Calculated properties

We ran r2SCAN+rVV10 on Ba2Ti5O9 [P4/mmm] and found that its compression modulus is 190 GPa.